Simulation summary

Crystal & Symmetry & Functional & Mean bond length between the Bi site and its 6 nearest neighbours [Å] \\
\hline
Ag$_3$Ga$_2$BiSe$_6$ (silver gallium bismuth selenide) & C2/m, No. 12 & DFT-r2SCAN & 2.909 \\